First-principles data

Formula & Symmetry & Functional & Result \\
\hline
CeAg2Sc2S6 & C2/m & r2SCAN shifted to the HSE06 gap & calculated energy difference ΔE (absorption onset minus band gap) 0.25 eV; direct-transition absorption onset at α = 10 × 10⁴ cm⁻¹ 2.47 eV; α_dir(589 nm) 1.7 per μm; ideal solar cell efficiency for a 0.5 μm thick absorber with direct absorption only 19.6 % \\
CuGaSeS & I212121 & r2SCAN shifted to the HSE06 gap & calculated energy difference ΔE (absorption onset minus band gap) 0.09 eV; direct-transition absorption onset at α = 10 × 10⁴ cm⁻¹ 2.90 eV; α_dir(589 nm) 3.7 per μm; ideal solar cell efficiency for a 0.5 μm thick absorber with direct absorption only 25.1 % \\
titanium triselenide & P21/m & r2SCAN+rVV10 shifted to the HSE06 gap & calculated energy difference ΔE (absorption onset minus band gap) 0.63 eV; direct-transition absorption onset at α = 10 × 10⁴ cm⁻¹ 1.45 eV; α_dir(589 nm) 15 per μm; ideal solar cell efficiency for a 0.5 μm thick absorber with direct absorption only 10.1 % \\
Au2GeTe2 & P21/c & r2SCAN+rVV10 shifted to the HSE06 gap & calculated energy difference ΔE (absorption onset minus band gap) 0.07 eV; direct-transition absorption onset at α = 10 × 10⁴ cm⁻¹ 1.29 eV; α_dir(589 nm) 40 per μm; ideal solar cell efficiency for a 0.5 μm thick absorber with direct absorption only 21.8 % \\
Sr4AlMoO8 & Cmmm & r2SCAN+U shifted to the HSE06 gap & calculated energy difference ΔE (absorption onset minus band gap) 0.81 eV; direct-transition absorption onset at α = 10 × 10⁴ cm⁻¹ 3.35 eV; α_dir(589 nm) 0.038 per μm; ideal solar cell efficiency for a 0.5 μm thick absorber with direct absorption only 4.8 % \\
NiGeS3 & Amm2 & r2SCAN+rVV10 shifted to the HSE06 gap & calculated energy difference ΔE (absorption onset minus band gap) 0.31 eV; direct-transition absorption onset at α = 10 × 10⁴ cm⁻¹ 3.22 eV; α_dir(589 nm) 0.00 per μm; ideal solar cell efficiency for a 0.5 μm thick absorber with direct absorption only 12.0 % \\
Na2Cr2TiSe6 & C2/m & r2SCAN shifted to the HSE06 gap & calculated energy difference ΔE (absorption onset minus band gap) 0.22 eV; direct-transition absorption onset at α = 10 × 10⁴ cm⁻¹ 1.50 eV; α_dir(589 nm) 13 per μm; ideal solar cell efficiency for a 0.5 μm thick absorber with direct absorption only 26.8 % \\
Na3TcBr7 & Cm & r2SCAN+rVV10 shifted to the HSE06 gap & calculated energy difference ΔE (absorption onset minus band gap) 0.05 eV; direct-transition absorption onset at α = 10 × 10⁴ cm⁻¹ 2.45 eV; α_dir(589 nm) 0.00 per μm; ideal solar cell efficiency for a 0.5 μm thick absorber with direct absorption only 13.3 % \\
Ba2PtUS6 & I4/m & r2SCAN+rVV10 shifted to the HSE06 gap & calculated energy difference ΔE (absorption onset minus band gap) 0.23 eV; direct-transition absorption onset at α = 10 × 10⁴ cm⁻¹ 2.32 eV; α_dir(589 nm) 1.4 per μm; ideal solar cell efficiency for a 0.5 μm thick absorber with direct absorption only 20.5 % \\
MgCrSiO5 & C2/c & r2SCAN+U shifted to the HSE06 gap & calculated energy difference ΔE (absorption onset minus band gap) 0.21 eV; direct-transition absorption onset at α = 10 × 10⁴ cm⁻¹ 2.13 eV; ideal solar cell efficiency for a 0.5 μm thick absorber with direct absorption only 23.5 % \\
ordered In1.5Al0.5F3 & Fmmm & r2SCAN shifted to the HSE06 gap & calculated energy difference ΔE (absorption onset minus band gap) 0.09 eV; direct-transition absorption onset at α = 10 × 10⁴ cm⁻¹ 2.09 eV; ideal solar cell efficiency for a 0.5 μm thick absorber with direct absorption only 24.5 % \\
EuFeTeO6 & P-31c & r2SCAN+U shifted to the HSE06 gap & calculated energy difference ΔE (absorption onset minus band gap) 0.03 eV; direct-transition absorption onset at α = 10 × 10⁴ cm⁻¹ 2.56 eV; α_dir(589 nm) 0.00 per μm; ideal solar cell efficiency for a 0.5 μm thick absorber with direct absorption only 12.5 % \\
Ba2Mn2Sb2O & P63/mmc & r2SCAN+rVV10 shifted to the HSE06 gap & calculated energy difference ΔE (absorption onset minus band gap) 0.31 eV; direct-transition absorption onset at α = 10 × 10⁴ cm⁻¹ 1.88 eV; α_dir(589 nm) 18 per μm; ideal solar cell efficiency for a 0.5 μm thick absorber with direct absorption only 22.8 % \\
MnPtSnO6 & P42nm & r2SCAN+U shifted to the HSE06 gap & calculated energy difference ΔE (absorption onset minus band gap) 0.22 eV; direct-transition absorption onset at α = 10 × 10⁴ cm⁻¹ 2.93 eV; α_dir(589 nm) 0.82 per μm; ideal solar cell efficiency for a 0.5 μm thick absorber with direct absorption only 16.8 % \\
ordered Sr2PBr0.5Cl0.5 & P2/m & r2SCAN+rVV10 shifted to the HSE06 gap & calculated energy difference ΔE (absorption onset minus band gap) 0.15 eV; direct-transition absorption onset at α = 10 × 10⁴ cm⁻¹ 2.65 eV; α_dir(589 nm) 0.00 per μm; ideal solar cell efficiency for a 0.5 μm thick absorber with direct absorption only 15.3 % \\
K2PbCd2Te4 & C2/m & r2SCAN shifted to the HSE06 gap+SOC & calculated energy difference ΔE (absorption onset minus band gap) 0.26 eV; direct-transition absorption onset at α = 10 × 10⁴ cm⁻¹ 2.33 eV; α_dir(589 nm) 3.4 per μm; ideal solar cell efficiency for a 0.5 μm thick absorber with direct absorption only 21.6 % \\
C22H18N4O4 & P-1 & r2SCAN+rVV10 shifted to the HSE06 gap & calculated energy difference ΔE (absorption onset minus band gap) 0.44 eV; direct-transition absorption onset at α = 10 × 10⁴ cm⁻¹ 3.02 eV; α_dir(589 nm) 0.00 per μm; ideal solar cell efficiency for a 0.5 μm thick absorber with direct absorption only 7.9 % \\
TiGeSe3 & Pnma & r2SCAN+rVV10 shifted to the HSE06 gap & calculated energy difference ΔE (absorption onset minus band gap) 0.08 eV; direct-transition absorption onset at α = 10 × 10⁴ cm⁻¹ 1.20 eV; α_dir(589 nm) 46 per μm; ideal solar cell efficiency for a 0.5 μm thick absorber with direct absorption only 17.8 % \\
ordered Cs1.5Rb0.5OsO4 & P-3m1 & r2SCAN shifted to the HSE06 gap & calculated energy difference ΔE (absorption onset minus band gap) 0.04 eV; direct-transition absorption onset at α = 10 × 10⁴ cm⁻¹ 3.42 eV; α_dir(589 nm) 0.00 per μm; ideal solar cell efficiency for a 0.5 μm thick absorber with direct absorption only 7.5 % \\
CeCl2F2 & Cmmm & r2SCAN+rVV10 shifted to the HSE06 gap & calculated energy difference ΔE (absorption onset minus band gap) 0.15 eV; direct-transition absorption onset at α = 10 × 10⁴ cm⁻¹ 2.57 eV; α_dir(589 nm) 0.00 per μm; ideal solar cell efficiency for a 0.5 μm thick absorber with direct absorption only 15.3 % \\
Tl4PuO5 & I4/m & r2SCAN shifted to the HSE06 gap & calculated energy difference ΔE (absorption onset minus band gap) 0.27 eV; direct-transition absorption onset at α = 10 × 10⁴ cm⁻¹ 2.91 eV; α_dir(589 nm) 0.90 per μm; ideal solar cell efficiency for a 0.5 μm thick absorber with direct absorption only 14.2 % \\
RbPSeS2 & Immm & r2SCAN+rVV10 shifted to the HSE06 gap & calculated energy difference ΔE (absorption onset minus band gap) 0.20 eV; direct-transition absorption onset at α = 10 × 10⁴ cm⁻¹ 3.00 eV; α_dir(589 nm) 0.00 per μm; ideal solar cell efficiency for a 0.5 μm thick absorber with direct absorption only 12.1 % \\
NbIBr3 & Immm & r2SCAN+rVV10 shifted to the HSE06 gap & calculated energy difference ΔE (absorption onset minus band gap) 0.02 eV; direct-transition absorption onset at α = 10 × 10⁴ cm⁻¹ 2.24 eV; α_dir(589 nm) 4.0 per μm; ideal solar cell efficiency for a 0.5 μm thick absorber with direct absorption only 25.6 % \\
AcGaSe3 & C2/m & r2SCAN+rVV10 shifted to the HSE06 gap & calculated energy difference ΔE (absorption onset minus band gap) 0.41 eV; direct-transition absorption onset at α = 10 × 10⁴ cm⁻¹ 3.31 eV; α_dir(589 nm) 0.00 per μm; ideal solar cell efficiency for a 0.5 μm thick absorber with direct absorption only 9.4 % \\